Simulation summary

magnesium-nickel-aluminum glass (60 at.% Mg, 21 at.% Ni and 19 at.% Al) by r2SCAN (remark: a learned potential made the glass) → harmonic cV at 500 K 0.753 J/(g K), harmonic cV at 600 K 0.761 J/(g K)
germanium-arsenic-tellurium glass (44 at.% Ge, 6 at.% As and 50 at.% Te) by r2SCAN+rVV10 (remark: a learned potential made the glass) → harmonic cV at 100 K 0.192 J/(g K), harmonic cV at 150 K 0.219 J/(g K), harmonic cV at 200 K 0.231 J/(g K), harmonic cV at 250 K 0.237 J/(g K), harmonic cV at 300 K 0.241 J/(g K), harmonic cV at 400 K 0.244 J/(g K)
amorphous As30Sb24Te26Se20 by r2SCAN+rVV10 (remark: a learned potential made the glass) → harmonic cV at 500 K 0.245 J/(g K), harmonic cV at 600 K 0.246 J/(g K)
Pd4Si glass by r2SCAN (remark: a learned potential made the glass) → harmonic cV at 100 K 0.179 J/(g K), harmonic cV at 150 K 0.220 J/(g K), harmonic cV at 200 K 0.240 J/(g K), harmonic cV at 250 K 0.251 J/(g K), harmonic cV at 300 K 0.258 J/(g K), harmonic cV at 400 K 0.265 J/(g K)
iron-scandium-boron glass (74 at.% Fe, 13 at.% Sc and 13 at.% B) by r2SCAN (remark: a learned potential made the glass) → harmonic cV at 500 K 0.491 J/(g K), harmonic cV at 600 K 0.497 J/(g K)
Ga10.5Ge10.5W7Zn7O64.9 glass by r2SCAN+rVV10 (remark: a learned potential made the glass) → harmonic cV at 100 K 0.191 J/(g K), harmonic cV at 150 K 0.274 J/(g K), harmonic cV at 200 K 0.338 J/(g K), harmonic cV at 250 K 0.386 J/(g K), harmonic cV at 300 K 0.424 J/(g K), harmonic cV at 400 K 0.475 J/(g K)
SiC glass (density 2.86 g/cm³) by r2SCAN+rVV10 (remark: a learned potential made the glass) → harmonic cV at 500 K 1.00 J/(g K), harmonic cV at 600 K 1.07 J/(g K)
amorphous Al65Si35 oxynitride with 50% N by r2SCAN+rVV10 (remark: a learned potential made the glass) → harmonic cV at 100 K 0.198 J/(g K), harmonic cV at 150 K 0.364 J/(g K), harmonic cV at 200 K 0.514 J/(g K), harmonic cV at 250 K 0.641 J/(g K), harmonic cV at 300 K 0.745 J/(g K), harmonic cV at 400 K 0.895 J/(g K)